r²SCAN shifted to the HSE06 gap gives NiInPaS3 [Cmcm, orthorhombic] a RI (long-wavelength limit) of 3.24, a high-frequency dielectric constant of 10.5, a real part of the complex refractive index at 589 nm of 3.83, a long-wavelength birefringence of 0.630, a double refraction for 589 nm light of 1.212 and a photon energy hν at the 1 per micron onset of direct absorption of 1.40 eV.
r²SCAN shifted to the HSE06 gap predicts that CaGeF6 [Fm-3m, cubic] has a RI (long-wavelength limit) of 1.35, a high-frequency dielectric constant of 1.81, a real part of the complex refractive index at 589 nm of 1.35, an Abbe no. of 110, a photon energy hν at the 1 per micron onset of direct absorption of 9.55 eV and a calculated absorption threshold measured from the band-gap energy of 0.73 eV.